DFT results

Within r²SCAN+rVV10, HgSnSbP (Cc) is found to have a magnetic moment per formula unit of 0.00 μB.
MnAu₄Cd₃ (I4/mmm) was studied in PBEsol (remark: another spin order may be lower), where its net magnetic moment equals 4.04 μB per formula unit.
Within r2SCAN, YRh₃As₂ (C2/m) is found to have a net magnetic moment per formula unit of 0.00 μB.
K₂FeGaO₄ (I4̄) was studied in r²SCAN+rVV10, where its net magnetic moment equals 0.00 μB/formula unit.
Within LAK, NaLiMn2S4 (Pm) (remark: another spin order may be lower) is found to have a magnetic moment per formula unit of 8.0 μB.
Within HSE06, AuFeI₄ (I4̄) (remark: not the ground state) is found to have a net moment per formula unit of 5.00 μB.
Within r2SCAN, RbNbS₃ (Cmc2₁) is found to have a magnetic moment of 0.00 μB/formula unit.
Within r2SCAN, Ni₂SiO₄ (Fd3̄m) (remark: doubtful; other calculations of this phase find no net moment) is found to have a magnetic moment per formula unit of 4.00 μB.
Within r2SCAN, ThScPt₂ (Fm3̄m) is found to have a net moment of 0.00 μB/formula unit.
Within r²SCANh, CuMgBeAlS₄ (Pc) is found to have a magnetic moment of 0.00 μB per formula unit.
Within PBEsol, U₂Cu₄P₅ (I4/mmm) (remark: another spin order may be lower) is found to have a total spin moment per formula unit of 2.72 μB.
GaClF₂ (P2₁/c) was studied in r²SCAN+rVV10, where its magnetic moment equals 0.00 μB per formula unit.
Within PBEsol+SOC, TiVO₃ (R3c) (remark: not the ground state) is found to have a total spin moment of 2.36 μB/formula unit.
Cu3Ru4O12 (Im-3) was studied in r2SCAN, where its magnetic moment per formula unit equals 7.00 μB.
Within r2SCAN, TiNiSi-type TiPtGe is found to have a magnetic moment of 0.00 μB per formula unit.
LiPd₄O₅ (Pmmm) was studied in r2SCAN (remark: the magnetic order is undecided), where its total spin moment per formula unit equals 0.27 μB.
Within r²SCAN+U, Ba₂MnTiO₅ (Ima2) is found to have a net magnetic moment of 0.00 μB/formula unit.
Within SOGGA, Ba2UMnO6 (Fm-3m) is found to have a total spin moment per formula unit of 5.0 μB.
Within r²SCAN+rVV10, CsFe₂As₂ (I4/mmm) is found to have a total magnetic moment of 0.00 μB/formula unit.
Within r2SCAN, LaSc4As5 (I4/m) is found to have a net moment of 0.00 μB per formula unit.
Cu2HfO5 (P21) was studied in r2SCAN (remark: the magnetic order is undecided), where its magnetic moment equals 0.00 μB per formula unit.
LuBi(BO₃)₂ (R3̄) was studied in HSE06, where its total spin moment equals 0.00 μB/formula unit.
Within r²SCAN+rVV10, UB₂O₆ (Fmm2) is found to have a total magnetic moment of 0.00 μB per formula unit.
FeCoNi₅ (R3m) was studied in PBEsol (remark: another spin order may be lower), where its net moment equals 7.17 μB/formula unit.
Within HSE06, Fe₄RhPd₃ (P4/mmm) (remark: another spin order may be lower) is found to have a total magnetic moment of 15.57 μB/formula unit.
MnSSe (P2/m) was studied in LDA (remark: another spin order may be lower), where its net moment equals 2.62 μB/formula unit.
BaIn2As2 (P63/mmc) was studied in r²SCAN+rVV10, where its magnetic moment equals 0.00 μB per formula unit.
LuInI₄ (C2/m) was studied in r²SCAN+rVV10, where its magnetic moment per formula unit equals 0.00 μB.
Within vdW-DF, Zr5Ir4Co (P4/mmm) (remark: another spin order may be lower) is found to have a total spin moment of 0.59 μB per formula unit.
Within r2SCAN, LuScRh₂ (Fm3̄m) is found to have a net moment of 0.00 μB/formula unit.
Within r²SCAN+rVV10, CuNiCoSnS4 (P21/c) is found to have a magnetic moment of 0.00 μB per formula unit.
Within r2SCAN, LaMgNiN3 (P4mm) (remark: the magnetic order is undecided) is found to have a net magnetic moment of 1.00 μB/formula unit.